Calculated properties

When HfMg2Sc5 [I4/mmm, tetragonal] is calculated with DFT-r2SCAN, the DOS at the Fermi level is 0.84 per eV per atom. We ran DFT-HSE06 on In2SnI2Br2 [C2/m] and found that its calculated E_gap is 1.69 eV. We ran r²SCAN+rVV10 on Bi5LaO9 [Cm, monoclinic] and found that its calculated E_gap is 2.08 eV. When alpha-As2Te3 [C2/m, monoclinic] is calculated with r²SCAN + spin-orbit coupling, the valence-band spin splitting is 0.00 meV, the k-linear spin-splitting coefficient of the valence band is 0.00 eV Å, the conduction-band spin splitting Δc is 0.00 meV and the linear spin-splitting coefficient of the conduction band is 0.00 eV Å. We ran DFT-r2SCAN on CaBi6O20P4 [P-1, triclinic] and found that its principal EFG component Vzz at the Ca site is 2.62 ×10²¹ V/m², its quadrupole asymmetry parameter for calcium is 0.69, its magnitude of the Ca quadrupole coupling constant is 2.59 MHz and its highest pure quadrupole resonance frequency of calcium is 0.526 MHz. We ran DFT-r2SCAN on Rh4Mn3Ta [P4/mmm, tetragonal] and found that its average volume per atom is 14.6 Å³/atom. We ran DFT-HSE06 on the (11-20) facet of La3N2S [P-3m1, trigonal] (3.8 Å film) and found that its work function Φ is 2.52 eV. When GaCu2Mn [F-43m, cubic] is calculated with RPA@PBEsol (remark: doubtful: it includes the strain energy of another functional's geometry), the E_f is -0.09 eV per atom. We ran DFT-r2SCAN on AlFe2Y2 [P4/mbm, tetragonal] and found that its μ0M is 0.45 T and its spin polarization of the density of states at the Fermi level is -15 %. We ran r²SCAN+rVV10 on HfTiMnNiSi2 [P31m] and found that its maximum on-site magnetic moment is 2.63 μ_B, its μ0M is 0.25 T, its absolute value of the spin polarization at EF is 11 % and its energy gain of the FM state over the most stable alternative spin configuration is 5 meV per magnetic atom. When Pd2PtGe2 [Cmc21] is calculated with DFT-PBEsol (remark: without LO-TO splitting), the highest-frequency Γ mode without LO–TO splitting is 229 cm-1. When KLiMoCl6 [Cc] is calculated with r²SCAN+U+rVV10, the mean atomic spin moment of molybdenum including its induced spin density is 2 μ_B. We ran DFT-r2SCAN on InNiZr [Pmma, orthorhombic] and found that its interband ε2 averaged over 800–2500 nm is 31. When SrInSi [P63/mmc] is calculated with DFT-r2SCAN, the E_f is -0.45 eV per atom. When LiCsTeBr2Cl4 [C2, monoclinic] is calculated with SevenNet-l3i5+D3(BJ) (machine-learned potential), the E_f is -1.30 eV per atom. We ran DFT-r2SCAN on LaBaON [Pca21, orthorhombic] and found that its hole effective mass along c is 1.5 m_e, its hole effective mass along a is 1.6 m_e and its mh* (∥ b) is 5.4 m_e. We ran r²SCAN+rVV10 on Sn3Li2Br8 [C2/m, monoclinic] and found that its calculated E_gap is 2.67 eV. When conduction-band electrons in BaP2F12 [P-4m2, tetragonal] is calculated with r²SCAN + spin-orbit coupling, the thermoelectric power (TEP) at 900 K with doping of 1e+18 per cubic centimetre is -581 μV K⁻¹, the thermoelectric power (TEP) at 900 K with doping of 1e+19 per cubic centimetre is -384 μV K⁻¹, the thermoelectric power (TEP) at 900 K with doping of 1e+20 per cubic centimetre is -195 μV K⁻¹ and the thermoelectric power (TEP) at 900 K with doping of 1e+21 per cubic centimetre is -56 μV K⁻¹. When FeZrBr6 [C2/c] is calculated with r²SCAN+U+rVV10, the me* is 5.60 m_e. We ran DFT-r2SCAN on CuYCaS3 [Pnma, orthorhombic] and found that its dNN(Cu–S) is 2.32 Å, its dNN(Y–S) is 2.70 Å and its dNN(Ca–S) is 2.86 Å. We ran r²SCAN+SOC on the (100) facet of PtCo3 [I4/mmm, tetragonal] (3.6 Å film) (remark: doubtful: it includes the strain energy of another functional's geometry) and found that its γ_surf is 2.21 J/m^2. When the (310) surface of WO2I2 [I4/m] is calculated with r²SCAN+D4, the γ_surf is 0.07 J/m^2. When InPd4Sn [Cmmm, orthorhombic] is calculated with DFT-HSE06, the average volume per atom is 16.6 Å³/atom. We ran r²SCAN+U on SnSc2MnO6 [R3, rhombohedral] and found that its single-axis rms displacement u_rms (Mn, 298 K) is 0.078 Å, its single-axis rms displacement u_rms (Sc, 298 K) is 0.066 Å, its single-axis rms displacement u_rms (Sn, 298 K) is 0.059 Å and its single-axis rms displacement u_rms (O, 298 K) is 0.075 Å.